YSi2(001) [I41/amd]/CdSe(100) [F-43m]; r2SCAN+rVV10; shortest distance across: 2.41 Å; interface dipole: -1.29 eV
Ta2AlC(0001) [P63/mmc]/ZnGa2Se4(100) [I-4], coincidence cell 2; r2SCAN+rVV10; shortest distance across: 2.52 Å; interface dipole: -0.587 eV
P3121 GaPO4(0001) on P63/mmc MoTe2(0001); r2SCAN+rVV10; shortest distance across: 2.78 Å
WN(10-12) [P-6m2]/MoN(10-10) [P63mc]; r2SCAN+rVV10; shortest distance across: 1.88 Å
Lu(10-11) [P63/mmc]/Rb2O(100) [Fm-3m], coincidence cell 4; r2SCAN+rVV10; shortest distance across: 3.95 Å; interface dipole: 1.84 eV
Fm-3m Pt(111) on Fd-3m LaNi2(111); r2SCAN+rVV10; shortest distance across: 2.48 Å; contact potential: 2.37 eV
PtCoO2(0001) [R-3m]/GeO2(10-11) [P3121]; r2SCAN+rVV10; shortest distance across: 1.99 Å
Ti(10-10) [P63/mmc]/SnS2(0001) [P-3m1]; r2SCAN+rVV10; shortest distance across: 2.29 Å; interface dipole: -2.07 eV
ScRh3(100) [Pm-3m]/CaS(100) [Fm-3m]; r2SCAN+rVV10; shortest distance across: 2.59 Å; interface dipole: 2.69 eV
HfRu(110) [Pm-3m]/B4C(010) [Cm]; r2SCAN+rVV10; shortest distance across: 2.12 Å; interface dipole: -0.206 eV
TiGe2(010) [Fddd]/Al4C3(0001) [R-3m]; r2SCAN+rVV10; shortest distance across: 2.11 Å; interface dipole: 0.995 eV
NdGa2(0001) [P6/mmm]/La2Zr2O7(110) [Fd-3m]; r2SCAN+rVV10; shortest distance across: 2.26 Å; interface dipole: 0.437 eV
NbSi2(0001) [P6222]/MoTe2(0001) [P63/mmc]; r2SCAN+rVV10; shortest distance across: 2.87 Å; interface dipole: -0.18 eV
WB2(0001) [P63/mmc]/GeSb2Te4(0001) [R-3m]; r2SCAN+rVV10; shortest distance across: 2.67 Å; interface dipole: 0.674 eV
Cr2O3(0001) [R-3c]/SiO2(101) [P41212]; r2SCAN+rVV10; shortest distance across: 1.61 Å
TaN(11-20) [P-62m]/BaSnO3(100) [Pm-3m]; r2SCAN+rVV10; shortest distance across: 2.09 Å
PdCoO2(0001) [R-3m]/SnO2(101) [P42/mnm]; r2SCAN+rVV10; shortest distance across: 1.98 Å; interface dipole: -1.97 eV
ScAs(100) [Fm-3m]/AgAuF4(100) [I4/mcm]; r2SCAN+rVV10; shortest distance across: 1.85 Å; interface dipole: -2.85 eV
NbAs(101) [I41md]/CaNb2O4(010) [Pbcm]; r2SCAN+rVV10; shortest distance across: 2.87 Å; interface dipole: 2.88 eV
HfC(100) [Fm-3m]/AgInS2(110) [I-42d]; r2SCAN+rVV10; shortest distance across: 2.21 Å; interface dipole: -1.20 eV
Fm-3m Ag(111) on R-3m NaHoS2(0001), fit 2; r2SCAN+rVV10; shortest distance across: 2.87 Å; interface dipole: 1.58 eV
FePd(001) [P4/mmm]/ZnO(11-20) [P63mc]; r2SCAN+rVV10; shortest distance across: 1.95 Å; interface dipole: -0.22 eV
P42/mnm GeO2(100) on Fd-3m Ge(100); r2SCAN+rVV10; shortest distance across: 1.89 Å; interface dipole: 1.79 eV
MnAl(101) [P4/mmm]/ZnCN2(100) [I-42d]; r2SCAN+rVV10; shortest distance across: 1.95 Å; interface dipole: 0.298 eV
Pmmn Ag3Sn(021) on Fm-3m Ba2MgWO6(111); r2SCAN+rVV10; shortest distance across: 2.16 Å; interface dipole: 2.28 eV
Pd4S(001) [P-421c]/RuAl2(101) [Fddd]; r2SCAN+rVV10; shortest distance across: 2.45 Å; interface dipole: -0.01 eV
R-3m LiPb(10-11) on I-42m Cu2CdSiTe4(103), fit 3; r2SCAN+rVV10; shortest distance across: 2.63 Å; interface dipole: -1.51 eV
Fm-3m Pd(111) on Pnma ScAlO3(100); r2SCAN+rVV10; shortest distance across: 2.11 Å; interface dipole: 0.989 eV
Co(0001) [P63/mmc]/HfO2(101) [P42/nmc]; r2SCAN+rVV10; shortest distance across: 2.02 Å; interface dipole: 0.57 eV
C(100) [Fd-3m]/Cu2ZnSnS4(001) [I-4]; r2SCAN+rVV10; shortest distance across: 1.78 Å
Fm-3m Co(100) on P42/mnm MnF2(100); r2SCAN+rVV10; shortest distance across: 2.04 Å; interface dipole: -0.96 eV
YPt3(111) [Pm-3m]/MgO(100) [Fm-3m], coincidence cell 2; r2SCAN+rVV10; shortest distance across: 2.31 Å; interface dipole: 1.33 eV